compound & space group & method & result \\
\hline
Rh2InP & Pmmn & a learned potential, harmonic, on a structure that the potential relaxed and DFT didn't & lowest Γ-point optical phonon frequency from a machine-learned potential (negative if imaginary) 82 1/cm; MLIP highest zone-center phonon frequency without the non-analytical correction 422 1/cm; lowest phonon frequency at cell-doubling wavevectors from a machine-learning potential (negative if imaginary) 32 1/cm; MLIP minimum phonon frequency ω_min (negative if imaginary, otherwise 0) 0 1/cm; maximum phonon frequency (machine-learning potential) 456 1/cm; average phonon frequency from a machine-learning interatomic potential 194 1/cm \\
Er3Fe4Ge4 & Immm & a learned potential, harmonic, on a structure that the potential relaxed and DFT didn't & lowest Γ-point optical phonon frequency from a machine-learned potential (negative if imaginary) -34 1/cm; MLIP highest zone-center phonon frequency without the non-analytical correction 274 1/cm; lowest phonon frequency at cell-doubling wavevectors from a machine-learning potential (negative if imaginary) -54 1/cm; MLIP minimum phonon frequency ω_min (negative if imaginary, otherwise 0) -54 1/cm; maximum phonon frequency (machine-learning potential) 290 1/cm \\
Cu3TaTe3S & R3m & a learned potential, harmonic, on a structure that the potential relaxed and DFT didn't & lowest Γ-point optical phonon frequency from a machine-learned potential (negative if imaginary) 59 1/cm; MLIP highest zone-center phonon frequency without the non-analytical correction 395 1/cm; lowest phonon frequency at cell-doubling wavevectors from a machine-learning potential (negative if imaginary) 34 1/cm; MLIP minimum phonon frequency ω_min (negative if imaginary, otherwise 0) 0 1/cm; maximum phonon frequency (machine-learning potential) 401 1/cm; average phonon frequency from a machine-learning interatomic potential 151 1/cm \\